quadruple perovskite Cu3O12Sn4Sr; PBEsol+DMFT; max. long-lived d moment (PM state) 0.860 μB; maximum short-time (τ = 0) d-shell moment 0.942 μB
Al2CoCuPt2Ti2 (space group No. 115), shear strain of +4.5% between the [001] and [100] directions; PBEsol+DMFT (remark: not the ground state); max. long-lived d moment (PM state) 1.287 μB; maximum short-time (τ = 0) d-shell moment 1.678 μB
Co2S2SeTe (space group No. 4), 2/2 superlattice; PBEsol+DMFT (remark: doubtful: the result may owe much to the strain of another method's geometry); max. long-lived d moment (PM state) 0.444 μB; quasiparticle mass enhancement factor m*/mb 1.590
Fe2Ni7 (space group No. 189), +1.2% isotropic strain within the (10-10) plane; PBEsol+DMFT; max. long-lived d moment (PM state) 2.457 μB; maximum short-time (τ = 0) d-shell moment 2.714 μB
NbPtSi (space group No. 62), (010)-oriented surface, 9.5 Å thin film; PBEsol+DMFT; max. long-lived d moment (PM state) 0.306 μB; maximum short-time (τ = 0) d-shell moment 1.775 μB; quasiparticle mass enhancement factor m*/mb 1.133
Mg6NiPd4Pt (space group No. 139), under uniaxial strain of +1.6% in the [001] direction, other dimensions fixed; PBEsol+DMFT; max. long-lived d moment (PM state) 0.067 μB; maximum short-time (τ = 0) d-shell moment 0.880 μB; quasiparticle mass enhancement factor m*/mb 1.082
GaNiW6 (space group No. 200), +1.2% isotropic strain within the (110) plane; PBEsol+DMFT; max. long-lived d moment (PM state) 0.091 μB; maximum short-time (τ = 0) d-shell moment 1.101 μB; quasiparticle mass enhancement factor m*/mb 1.099
NaCrSe2 (space group R-3m); PBEsol+DMFT; max. long-lived d moment (PM state) 3.202 μB; maximum short-time (τ = 0) d-shell moment 3.398 μB